Computed values

We ran r²SCAN on amorphous Fe66B17Hf9Co8 (remark: a learned potential made the glass) and found that its mass density is 8.559 g cm⁻³ and its per-atom formation energy is -0.010 eV atom⁻¹.
We ran r²SCAN on VMo3O8 (P1) and found that its ρ is 5.99 g cm⁻³, its formation energy with respect to competing phases is 28 meV per atom, its cohesive energy of the solid is 5.91 eV atom⁻¹ and its Fermi-level density of states is 0.18 per eV per atom.
We ran r2SCAN+rVV10 on amorphous In2O3–WO3 (77 mol% In2O3, 23 mol% WO3) (remark: a learned potential made the glass) and found that its mass density is 7.02 g cm⁻³.
When ZnInGaSe4 (I-4) is calculated with r2SCAN+rVV10, the ρ is 5.34 g cm⁻³, the formation energy with respect to competing phases is 3 meV per atom and the cohesive energy of the solid is 3.34 eV atom⁻¹.
When Sr2ZnO2(SO4) (P21) is calculated with r²SCAN, the ρ is 4.20 g cm⁻³ and the cohesive energy of the solid is 4.86 eV atom⁻¹.
We ran r2SCAN+rVV10 on HgZn2Se3 (Imm2) and found that its ρ is 6.45 g cm⁻³, its formation energy with respect to competing phases is 15 meV per atom and its cohesive energy of the solid is 2.66 eV atom⁻¹.
We ran PBE0 on SrCa3Ti8F40 (Cm) and found that its ρ is 2.67 g cm⁻³ and its formation energy with respect to competing phases is 21 meV per atom.
We ran r2SCAN+rVV10 on Hf2Ge2TeSe (P4mm) and found that its ρ is 9.53 g cm⁻³, its formation energy with respect to competing phases is 20 meV per atom, its cohesive energy of the solid is 5.36 eV atom⁻¹ and its Fermi-level density of states is 0.09 per eV per atom.
We ran r²SCAN on V2FeCoP2 (Pmc21) and found that its ρ is 6.83 g cm⁻³.
When Pd2AuSi4 (R-3m) is calculated with r²SCAN, the ρ is 7.57 g cm⁻³.
We ran r²SCAN on Ni84P16 glass (at.%) (remark: a learned potential made the glass) and found that its mass density is 8.38 g cm⁻³.
We ran r2SCAN+rVV10 on amorphous In2O3–ZnO–Ga2O3 (37.2 mol% In2O3, 54 mol% ZnO, 8.8 mol% Ga2O3) (remark: a learned potential made the glass) and found that its mass density is 6.345 g cm⁻³, its Young's modulus of elasticity is 104.119 GPa, its mean cation coordination number is 5.008, its average distance between bonded atoms is 2.082 Å and its per-atom formation energy is -1.727 eV atom⁻¹.
We ran r²SCAN on K2BC3N3 (Fdd2) and found that its ρ is 1.74 g cm⁻³, its formation energy with respect to competing phases is 344 meV per atom and its cohesive energy of the solid is 5.31 eV atom⁻¹. Measurements on K2BC3N3 (orthorhombic) find a density of 1.749 g/cm³ (150 K, calculated from X-ray cell).
When KNa3Ta4Si8O28 (P1) is calculated with r²SCAN, the ρ is 4.44 g cm⁻³, the formation energy with respect to competing phases is 20 meV per atom and the cohesive energy of the solid is 6.44 eV atom⁻¹.
We ran r²SCAN on antiperovskite Y3TlC and found that its ρ is 6.78 g cm⁻³, its formation energy with respect to competing phases is -163 meV per atom, its cohesive energy of the solid is 5.05 eV atom⁻¹ and its Fermi-level density of states is 0.06 per eV per atom.
We ran r²SCAN on FeZn (Pm-3m) and found that its ρ is 7.889 g cm⁻³, its ⟨dNN⟩ is 2.550 Å, its unit-cell edge length a is 2.944 Å and its mean distance d_avg of the 8 nearest atoms from the Zn site is 2.550 Å.
When CuNiF7 (P-1) is calculated with r²SCAN, the ρ is 3.89 g cm⁻³ and the cohesive energy of the solid is 3.19 eV atom⁻¹.
We ran r²SCAN on TiVIr2 (Cmcm) and found that its ρ is 14.01 g cm⁻³, its formation energy with respect to competing phases is -8 meV per atom, its cohesive energy of the solid is 6.68 eV atom⁻¹ and its Fermi-level density of states is 0.54 per eV per atom.
We ran r²SCAN on Ca2CdAs2 (Cmc21) and found that its ρ is 4.46 g cm⁻³, its formation energy with respect to competing phases is -54 meV per atom and its cohesive energy of the solid is 3.32 eV atom⁻¹.
When IrSi2 (Cmce) is calculated with rev-vdW-DF2, the ρ is 9.23 g cm⁻³, the formation energy with respect to competing phases is 43 meV per atom and the Fermi-level density of states is 0.21 per eV per atom.
We ran r2SCAN+rVV10 on U2AlC2 (I4/mmm) and found that its ρ is 10.96 g cm⁻³, its formation energy with respect to competing phases is 51 meV per atom, its cohesive energy of the solid is 6.48 eV atom⁻¹ and its Fermi-level density of states is 0.50 per eV per atom.
We ran r²SCAN on antifluorite Li2Te (Fm-3m) and found that its ρ is 3.40 g cm⁻³, its formation energy with respect to competing phases is -254 meV per atom and its cohesive energy of the solid is 3.00 eV atom⁻¹. Experimentally, it has a density of 3.39 g/cm³ (fluorite, X-ray) and a cohesive energy of 2.97 eV per atom (heats of formation).
When LaAl2N3 (Cmc21) is calculated with r²SCAN, the ρ is 4.93 g cm⁻³, the formation energy with respect to competing phases is 44 meV per atom and the cohesive energy of the solid is 5.81 eV atom⁻¹.
When CsNaGa2Sb7As (Pmn21) is calculated with r2SCAN+rVV10, the ρ is 5.31 g cm⁻³ and the cohesive energy of the solid is 2.83 eV atom⁻¹.
We ran r2SCAN+rVV10 on SiNOF5 (P1) and found that its ρ is 2.46 g cm⁻³, its formation energy with respect to competing phases is -30 meV per atom and its cohesive energy of the solid is 4.46 eV atom⁻¹.
We ran r²SCAN on Ca3Ga2Si3O12 (Ia-3d) and found that its ρ is 4.14 g cm⁻³, its formation energy with respect to competing phases is -17 meV per atom and its cohesive energy of the solid is 6.00 eV atom⁻¹.
We ran r²SCAN on AlB4N3As2 (R3m) and found that its ρ is 4.336 g cm⁻³, its ⟨dNN⟩ is 1.688 Å, its unit-cell edge length a is 3.043 Å, its c-axis lattice parameter is 37.54 Å and its average distance from the N site to its first coordination shell is 1.736 Å.
We ran GGA-PBEsol on LiPdAl2 (Fm-3m) and found that its ρ is 5.03 g cm⁻³, its formation energy with respect to competing phases is -29 meV per atom and its Fermi-level density of states is 0.23 per eV per atom.
When La2S3 (Ia-3) is calculated with r2SCAN+rVV10, the ρ is 4.13 g cm⁻³, the formation energy with respect to competing phases is 73 meV per atom and the cohesive energy of the solid is 6.00 eV atom⁻¹. As measured, La2S3 (D7_3, I-43d) has a density of 4.86 g/cm³. As measured, La2S3 (phase not stated) has a cohesive energy of 6.04 eV per atom (heats of formation).
When amorphous Sb45Se55 (at.%) is calculated with r2SCAN+rVV10 (remark: a learned potential made the glass), the mass density is 5.27 g cm⁻³.
We ran r²SCAN on MgTi3Cu4 (R-3m) and found that its ρ is 6.072 g cm⁻³, its ⟨dNN⟩ is 2.643 Å, its unit-cell edge length a is 4.330 Å, its c-axis lattice parameter is 21.33 Å and its mean distance d_avg of the 14 nearest atoms from the Cu site is 2.833 Å.
When Sc3AlO6 (R-3) is calculated with r²SCAN, the ρ is 3.90 g cm⁻³, the formation energy with respect to competing phases is -1 meV per atom and the cohesive energy of the solid is 6.99 eV atom⁻¹.